Simulation summary

formula  space group  functional  result
ZnMn2O4  I41/amd  BEEF-vdW  unit cell volume (28 atoms) 317.5 Å³
CdSrO2  Pnma  r2SCAN+D4  unit cell volume (Z = 4) 239.8 Å³
Mg4VO5  I4/m  DFT (r2SCAN)  unit cell volume 189.2 Å³; number of atoms in the cell 20
LiMg3La2Pd4  C222  DFT (PBEsol)  unit cell volume (Z = 2) 408.6 Å³